SOGGA gives Mo substituting for Ti (site 2 of 4) in Ti8Ta2C5 (P-1) (1 in 16) an electronic DOS in a window of about ±0.4 eV centered on the Fermi energy of 0.647 states/eV per atom.